monoclinic MgGa5 (C2/m, No. 12) by r2SCAN → hyperbolic bandwidth 0.00 eV, ⟨ε2^inter⟩ (800–2500 nm) 86
tetragonal Er2Cu2In (P4/mbm, No. 127) by r2SCAN → hyperbolic bandwidth 0.00 eV, ⟨ε2^inter⟩ (800–2500 nm) 31
monoclinic TaAu5 (C2/m, No. 12) by r2SCAN → hyperbolic bandwidth 0.00 eV, ⟨ε2^inter⟩ (800–2500 nm) 44
hexagonal Li5Ni3N3 (P-62m, No. 189) by r2SCAN → hyperbolic bandwidth 0.84 eV, ⟨ε2^inter⟩ (800–2500 nm) 3.1
tetragonal Ti2RhPd (I4/mmm, No. 139) by r2SCAN → hyperbolic bandwidth 0.00 eV, ⟨ε2^inter⟩ (800–2500 nm) 41
tetragonal MoPd9Ag2 (P4/mmm, No. 123) by r2SCAN → hyperbolic bandwidth 0.00 eV, ⟨ε2^inter⟩ (800–2500 nm) 62
orthorhombic SrAuIn4 (Cmcm, No. 63) by r2SCAN → hyperbolic bandwidth 0.00 eV, ⟨ε2^inter⟩ (800–2500 nm) 57
tetragonal La2Pt4GaSi3 (P-4m2, No. 115) by r2SCAN → hyperbolic bandwidth 0.00 eV, ⟨ε2^inter⟩ (800–2500 nm) 34
orthorhombic La2AgZn3 (Fmmm, No. 69) by r2SCAN → hyperbolic bandwidth 0.00 eV, ⟨ε2^inter⟩ (800–2500 nm) 42
tetragonal LaMg4Si2 (P4_2/mnm, No. 136) by r2SCAN → hyperbolic bandwidth 0.00 eV, ⟨ε2^inter⟩ (800–2500 nm) 31
orthorhombic La2Mg5 (Ibam, No. 72) by r2SCAN → hyperbolic bandwidth 0.00 eV, ⟨ε2^inter⟩ (800–2500 nm) 39
orthorhombic Mg14AlSb (Amm2, No. 38) by r2SCAN → hyperbolic bandwidth 0.00 eV, ⟨ε2^inter⟩ (800–2500 nm) 89